Computed values

At the r2SCAN+U+rVV10 fit to orders level, KMnCl3 [I4/mcm] shows a magnon bandwidth by the fit to orders of 14 meV, a Curie-Weiss temperature by the fit to orders of -162 K and a magnon speed by the fit to orders of 6.6 km/s. As measured, KMnCl3 (β) has a Curie-Weiss temperature of 1.5 K (fit above 24.3 K). At the r2SCAN meta-GGA level, rhombohedral Ba2LaNbO6 [R-3, rhombohedral] shows a magnetic moment of 0.0 μB per atom. According to WC, rhombohedral perovskite potassium niobate (at 6 GPa) (remark: doubtful) has a hole mass (harmonic mean over directions) of 1.440 m_e. According to r2SCAN+rVV10, tetragonal Cs3Cd2F7 [I4/mmm, tetragonal] (gap: HSE06, wavelength: 589, thickness: 500) has a calculated Kane energy of the transition across the least direct gap of 0.00 eV. According to r2SCAN+rVV10, triclinic KGa2I3Br4 [P1, triclinic] has a calculated least direct gap of 3.53 eV. At the r2SCAN meta-GGA level, monoclinic Sr4FeBe(CN)4 [C2/m, monoclinic] shows a density of 3.67 g/cm³, an energy above competing phases of 235 meV/atom, a cohesive energy of 5.12 eV/atom and a states at Fermi level of 0.28 per eV per atom. According to HSE06@PBE, wurtzite AlN [P63mc] (-1% biaxial strain in the (0001) plane) has a calculated smallest direct gap of 5.745 eV. In the lab, unstrained AlN (adamantine, P63mc) shows a band gap of 6.2 eV (300 K). According to r2SCAN meta-GGA, Pb3WO6 [P21/c] has a formation energy of -1.7 eV per atom.